Ag2HgSiO4 (space group Fmm2)
functional: r²SCAN+SOC
remark: The undoped crystal's own electrons and holes change the coefficient by 10 μV/K or more up to 10²⁰ per cm³ at 300 K, up to 10²¹ at 600 K and up to 10²¹ at 900 K, and the second set's often at heavier doping and lower temperature too. Those values, of which some even have their sign reversed, hang on the gap, and on giving electrons and holes the same relaxation time. r2SCAN usually makes a gap too narrow. HSE06 gives these bands a gap of 1.09 eV
thermopower S (undoped, c direction, 300 K): -98 μV K⁻¹
thermopower S (undoped, c direction, 600 K): -108 μV K⁻¹
thermopower S (undoped, c direction, 900 K): -114 μV K⁻¹

Hf2S6Te (space group C2/m)
functional: HSE06+SOC
intrinsic Seebeck coefficient at 900 K: -309 μV K⁻¹

N3SrW (space group P1)
functional: HSE06+SOC
intrinsic Seebeck coefficient at 900 K: -467 μV K⁻¹

BiSbTe3 (space group R3m)
functional: r²SCAN+SOC
remark: The undoped crystal's own electrons and holes change the coefficient by 10 μV/K or more up to 10¹⁹ per cm³ at 300 K, up to 10²⁰ at 600 K and up to 10²⁰ at 900 K, and the second set's often at heavier doping and lower temperature too. Those values hang on the gap, and on giving electrons and holes the same relaxation time. r2SCAN usually makes a gap too narrow. HSE06 gives these bands a gap of 0.06 eV
intrinsic Seebeck coefficient at room temperature: 19 μV K⁻¹
intrinsic Seebeck coefficient at 600 K: 25 μV K⁻¹
intrinsic Seebeck coefficient at 900 K: 19 μV K⁻¹

BiGeTe3 (space group C2/m)
functional: r²SCAN+SOC
remark: The undoped crystal's own electrons and holes change the coefficient by 10 μV/K or more up to 10²⁰ per cm³ at 300 K, up to 10²¹ at 600 K and up to 10²¹ at 900 K, and the second set's often at heavier doping and lower temperature too. Those values, of which some even have their sign reversed, hang on the overlap, and on giving electrons and holes the same relaxation time. r2SCAN can close a real gap. HSE06 gives these bands no gap
Seebeck coefficient along the maximum-conductivity direction at zero doping and T = 600 K: -99 μV K⁻¹
Seebeck coefficient along the maximum-conductivity direction at zero doping and T = 900 K: -102 μV K⁻¹
undoped Seebeck coefficient along the second-best conducting direction at room temperature: 154 μV K⁻¹
undoped Seebeck coefficient along the second-best conducting direction at 600 K: 173 μV K⁻¹
undoped Seebeck coefficient along the second-best conducting direction at 900 K: 177 μV K⁻¹

AgCuGeTe4Zn (space group I-4)
functional: r²SCAN+SOC
remark: The undoped crystal's own electrons and holes change the coefficient by 10 μV/K or more up to 10²⁰ per cm³ at 300 K, up to 10²⁰ at 600 K and up to 10²⁰ at 900 K, and the second set's often at heavier doping and lower temperature too. Those values, of which some even have their sign reversed, hang on the overlap, and on giving electrons and holes the same relaxation time. r2SCAN can close a real gap. HSE06 gives these bands a gap of 0.19 eV
Seebeck coefficient along a at zero doping and T = 300 K: -12 μV K⁻¹
Seebeck coefficient along a at zero doping and T = 600 K: -23 μV K⁻¹
Seebeck coefficient along a at zero doping and T = 900 K: -26 μV K⁻¹
thermopower S (undoped, c direction, 300 K): 6 μV K⁻¹
thermopower S (undoped, c direction, 600 K): 17 μV K⁻¹
thermopower S (undoped, c direction, 900 K): 38 μV K⁻¹

Sb4Se3 (space group R-3m)
functional: HSE06+SOC
intrinsic Seebeck coefficient at room temperature: 54 μV K⁻¹
intrinsic Seebeck coefficient at 600 K: 29 μV K⁻¹

GeIrP (space group Pmn2_1)
functional: r²SCAN+SOC
remark: The undoped crystal's own electrons and holes change the coefficient by 10 μV/K or more up to 10¹⁸ per cm³ at 300 K, up to 10¹⁹ at 600 K and up to 10²⁰ at 900 K, and the second set's often at heavier doping and lower temperature too. Those values hang on the gap, and on giving electrons and holes the same relaxation time. r2SCAN usually makes a gap too narrow. HSE06 gives these bands a gap of 0.45 eV
intrinsic Seebeck coefficient at room temperature: 135 μV K⁻¹
intrinsic Seebeck coefficient at 600 K: 105 μV K⁻¹
intrinsic Seebeck coefficient at 900 K: 93 μV K⁻¹

Ca5Sb3F (space group I4/mcm)
functional: r²SCAN+SOC
remark: The undoped crystal's own electrons and holes change the coefficient by 10 μV/K or more up to 10¹⁹ per cm³ at 900 K, and the second set's often at heavier doping and lower temperature too. Those values hang on the gap, and on giving electrons and holes the same relaxation time. r2SCAN usually makes a gap too narrow. HSE06 gives these bands a gap of 0.81 eV
intrinsic Seebeck coefficient at 600 K: 130 μV K⁻¹
intrinsic Seebeck coefficient at 900 K: 75 μV K⁻¹

K3As (tripotassium arsenide) (space group P6_3/mmc)
functional: HSE06+SOC
intrinsic Seebeck coefficient at 600 K: -482 μV K⁻¹
intrinsic Seebeck coefficient at 900 K: -313 μV K⁻¹

O2SSr2TeZn2 (space group P3m1)
functional: HSE06+SOC
intrinsic Seebeck coefficient at 900 K: -99 μV K⁻¹

AsGe2Hg2P3 (space group C2)
functional: r²SCAN+SOC
remark: The undoped crystal's own electrons and holes change the coefficient by 10 μV/K or more up to 10¹⁸ per cm³ at 300 K, up to 10¹⁹ at 600 K and up to 10¹⁹ at 900 K, and the second set's often at heavier doping and lower temperature too. Those values, of which some even have their sign reversed, hang on the gap, and on giving electrons and holes the same relaxation time. r2SCAN usually makes a gap too narrow. HSE06 gives these bands a gap of 0.49 eV
Seebeck coefficient along the maximum-conductivity direction at zero doping and T = 300 K: -85 μV K⁻¹
Seebeck coefficient along the maximum-conductivity direction at zero doping and T = 600 K: -71 μV K⁻¹
Seebeck coefficient along the maximum-conductivity direction at zero doping and T = 900 K: -59 μV K⁻¹
undoped Seebeck coefficient along the second-best conducting direction at room temperature: -146 μV K⁻¹
undoped Seebeck coefficient along the second-best conducting direction at 600 K: -84 μV K⁻¹
undoped Seebeck coefficient along the second-best conducting direction at 900 K: -67 μV K⁻¹

half-Heusler HfRhSb
functional: HSE06+SOC
intrinsic Seebeck coefficient at 900 K: 244 μV K⁻¹

ErHCl (space group R-3m)
functional: hybrid DFT (HSE06)
intrinsic Seebeck coefficient at room temperature: -22 μV K⁻¹
intrinsic Seebeck coefficient at 600 K: -30 μV K⁻¹
intrinsic Seebeck coefficient at 900 K: -33 μV K⁻¹

BiSeI (bismuth selenide iodide) (space group Pnma)
functional: HSE06+SOC
intrinsic Seebeck coefficient along the b axis at 900 K: -494 μV K⁻¹

AuK5P2 (space group P6_3/mmc)
functional: r²SCAN+SOC
remark: The undoped crystal's own electrons and holes change the coefficient by 10 μV/K or more up to 10¹⁸ per cm³ at 600 K and up to 10¹⁹ at 900 K, and the second set's often at heavier doping and lower temperature too. Those values, of which some even have their sign reversed, hang on the gap, and on giving electrons and holes the same relaxation time. r2SCAN usually makes a gap too narrow. HSE06 gives these bands a gap of 1.23 eV
intrinsic Seebeck coefficient at 600 K: -635 μV K⁻¹
intrinsic Seebeck coefficient at 900 K: -448 μV K⁻¹